Calculated properties

At the r2SCAN level, Al3CuIr2ZrHf2 (Amm2) shows a unscreened plasma energy of free electrons of 3.52 eV, a least unscreened plasma energy over polarisations of 1.26 eV, a lowest plasmon of 17.25 eV, a plasmonic quality −ε1/ε2 at 633 nm of 0.05, a sunlight absorbed by an opaque piece of 41 % and a daylight through a 10 nm film of 20 %.

According to r2SCAN, with independent particles, fcc Ca (Fm-3m) has a film's extinction coefficient k at 193 nm of 1.25, a film's refractive index n at 193 nm of 0.45 and a thickness for an optical density of 3 at 193 nm of 95 nm.

According to r2SCAN, a C–Hf defect pair (C_Al–Hf_Al) in α-aluminum(III) oxide (remark: C_Al–Hf_Al(-2) has rearranged away from the named sites) has a metastable transition level above valence band (-1/-2) of 5.14 eV.

According to r2SCAN, LaFe4B4 (lanthanum iron boride) (P42/n) has a field gradient Vzz (La) of 24.5 ×10²¹ V/m², a field gradient's asymmetry (La) of 0.00, a quadrupole coupling size (La) of 122 MHz, a highest NQR line (La) of 26.2 MHz, a field gradient Vzz (Fe) of -6.33 ×10²¹ V/m² and a field gradient's asymmetry (Fe) of 0.41.

According to r2SCAN+rVV10 with HSE06 band edges, a N dopant on a S site in ordered WSe0.5S1.5 (Pm) (at (0.33, 0.5, 0.24) on the 1b Wyckoff position) has a transition level above valence band (0/-1) of 0.09 eV and a transition level below conduction band (0/-1) of 1.44 eV.

At the r2SCAN level, the Ti-Mo-Co compound Ti4MoCo (P3m1) shows an energy of formation of -0.10 eV per atom.

At the r2SCAN level, Mg5Sr2As3N2 (I4/mmm) shows a colour CIELAB (L*) of 53, a colour CIELAB (a*) of -3, a colour CIELAB (b*) of -13 and a colour CIELAB (C*) of 14.

At the HISS level, SrAu2GeS2Se2 (C2) shows a computed band gap of 2.30 eV.

At the r2SCAN+rVV10 level, C16H8F6O2 (P21/c) shows a mean Bader basin volume (C) of 9.5 Å³, a mean Bader basin volume (H) of 5.1 Å³, a mean Bader basin volume (O) of 15.2 Å³ and a mean Bader basin volume (F) of 15.3 Å³.

At the TASK level, B4NPAs2 (P-4m2) shows a hole mass (harmonic mean over directions) of 0.245 m_e and a median energy of the optical transitions of 7.185 eV.

At the PBEsol level, Zr3Pt2NiGe3 (P3m1) (-1% biaxial strain in the (11-20) plane) shows a hole mass (harmonic mean over directions) of 0.524 m_e, an energy relative to the unstrained cell of 3.140 meV/atom and a mean in-plane stress, positive in tension of -2.788 GPa.

According to r2SCAN+rVV10, Li2Sn2S3 (lithium tin sulfide) (C2/m) has a density of 3.37 g/cm³, an energy above competing phases of 98 meV/atom and a cohesive energy of 3.60 eV/atom.

At the r2SCAN+rVV10 level, AgPSe4 (C2/c) shows an exfoliation energy of 13.8 meV/Å², an exfoliation energy of 43 meV/atom, an exfoliation energy from a better stacking of 15.3 meV/Å², a layer ionisation energy of 5.80 eV and a layer electron affinity of 4.81 eV.

According to HSE06, Al3ZnAsTe4 (P1) has a computed band gap of 2.40 eV.

According to PBEsol, RaSb2O6 (P-31m) has a static permittivity of 9.7.

At the r2SCAN+rVV10 level, a film of cubic Ag(111) on cubic CaF2(111) shows a shortest distance across of 2.69 Å and an interface dipole of 0.680 eV.

At the r2SCAN level, aluminium tetraoxycarbide (Cmc21) (remark: signs depend on the cell's orientation) shows an electrons' part of the Pockels coefficient (r33) of 0.51 pm/V and an electrons' part of the Pockels coefficient (r23) of -0.02 pm/V.

At the r2SCAN level, Lu3AlO6 (lutetium aluminum oxide) (R-3) shows a mean phonon frequency (Lu) of 148 cm-1, a mean phonon frequency (Al) of 389 cm-1 and a mean phonon frequency (O) of 447 cm-1.

At the r2SCAN+rVV10 level, GeNF (Cmc21) (remark: elastically unstable) shows an elastic constant (C11) of 355 GPa, an elastic constant (C12) of 12.0 GPa, an elastic constant (C13) of 78.2 GPa, an elastic constant (C22) of 54.6 GPa, an elastic constant (C23) of 28.4 GPa and an elastic constant (C33) of 217 GPa.

According to r2SCAN, the La-Ag-Al compound La2AgAl (P4/mmm) has a bulk modulus of 52 GPa.

At the r2SCAN level, Th4GeSe3 (I4/mmm) shows a density of 9.58 g/cm³, an energy above competing phases of 2 meV/atom, a cohesive energy of 5.97 eV/atom and a states at Fermi level of 0.69 per eV per atom.

According to HSE06 + spin-orbit coupling, holes in C26H32N4O8Zn (P-1) (remark: The holes are so heavy that they may hop rather than move in bands, which the calculation assumes) has a Seebeck coefficient at 600 K (doping 1e+18 per cm³) of 698 μV/K, a Seebeck coefficient at 600 K (doping 1e+19 per cm³) of 499 μV/K, a Seebeck coefficient at 600 K (doping 1e+20 per cm³) of 298 μV/K and a Seebeck coefficient at 600 K (doping 1e+21 per cm³) of 71 μV/K.

According to HSE06, a (100)-oriented surface of Ta-Mo compound Ta3Mo5 (I4/mmm) (11.2 Å thick layer) (remark: doubtful) has a density of states within about 0.2 eV of the Fermi level of 0.587 states/eV per atom.

At the HSE06 + spin-orbit coupling level, negative charge carriers (e⁻) in C12H12CdCl2N2O2 (P-1) shows a Seebeck coefficient at 300 K (doping 1e+18 per cm³) of -605 μV/K, a Seebeck coefficient at 300 K (doping 1e+19 per cm³) of -407 μV/K, a Seebeck coefficient at 300 K (doping 1e+20 per cm³) of -217 μV/K and a Seebeck coefficient at 300 K (doping 1e+21 per cm³) of -55 μV/K.

At the rev-vdW-DF2 level, Rb6PdGe2S8 (C2/m) shows an energy of formation of -1.00 eV per atom.

According to r2SCAN, C on O's site in monoclinic ZrO2 (P21/c) (remark: the host may rearrange around C_O(+4)) has a transition level above valence band (+4/+3) of 1.79 eV.

According to MACE-MPA-0 (machine-learned potential), a Rh dopant on a Zn site in LiNbO3-type zinc metatitanate (1 in every 8 substituted) has a substitution energy of 2.32 eV.

According to r2SCAN, Ra2YIrO6 (Fm-3m) has a states at the Fermi level of 0.30 per eV per atom.

According to r2SCAN+rVV10 with HSE06 band edges, a Ge dopant on an As site in AgRb2As3Se6 (P21/c) (4e site at (0.34, 0.54, 0.37), most favorable growth conditions for the defect) has a formation energy with Fermi level in mid gap of 0.58 eV.

According to r2SCAN, Ca2Rh3CuGe4 (calcium rhodium copper germanide) (P-4m2) has an interband ε2 (0.5 eV) of 105, an interband ε2 (0.75 eV) of 66, an interband ε2 (1 eV) of 37, an interband ε2 (1.25 eV) of 26, an interband ε2 (1.5 eV) of 18 and an interband ε2 (2 eV) of 7.4.

At the r2SCAN level, the La-Pt-Zn compound La2Pt2Zn (P4/mbm) shows a mean Bader charge (La) of 1.52 e, a mean Bader charge (Pt) of -1.39 e and a mean Bader charge (Zn) of -0.25 e.

At the r2SCAN with HSE06 band edges level, Al on Ti's site in anatase TiO2 (I41/amd) (in the growth that favours it most) shows a formation energy with Fermi level at valence band top (charge -1) of 2.57 eV.